{"formula": "ZnCsCl3", "sg": "Amm2, #38", "xc": "r²SCAN+rVV10", "depth of the polar well [meV per atom]": 29.8, "barrier to reversing the polarisation [meV per atom]": 37.3}
{"formula": "Na2TaVO6", "sg": "R3", "xc": "r²SCAN, an upper bound", "depth of the polar well [meV per atom]": 23.6, "barrier to reversing the polarisation [meV per atom]": 23.6}
{"formula": "TmAg2AsS4", "sg": "P2", "xc": "r²SCAN+rVV10", "depth of the polar well [meV per atom]": 23.9, "barrier to reversing the polarisation [meV per atom]": 23.9}
{"formula": "NbGaMg2O6", "sg": "R3, #146", "xc": "r2SCAN", "depth of the polar well [meV per atom]": 51.5}
{"formula": "NbS2BrCl", "sg": "P-1, #2", "xc": "r²SCAN+rVV10", "depth of the polar well [meV per atom]": 0.0, "barrier to reversing the polarisation [meV per atom]": 0.0}
{"formula": "GaBiO3", "sg": "Cm, #8", "xc": "r2SCAN", "depth of the polar well [meV per atom]": 189.7, "barrier to reversing the polarisation [meV per atom]": 189.7}
{"formula": "sodium hexafluoroyttrate", "sg": "Pc, #7", "xc": "r²SCAN, an upper bound", "depth of the polar well [meV per atom]": 9.3, "barrier to reversing the polarisation [meV per atom]": 9.3}
{"formula": "ferroelectric KDP (KDP)", "xc": "r²SCAN+rVV10", "depth of the polar well [meV per atom]": 8.5, "barrier to reversing the polarisation [meV per atom]": 8.5}
{"formula": "ULiSiO5", "sg": "Pnma, #62", "xc": "r²SCAN, an upper bound", "depth of the polar well [meV per atom]": 0.0, "barrier to reversing the polarisation [meV per atom]": 0.0}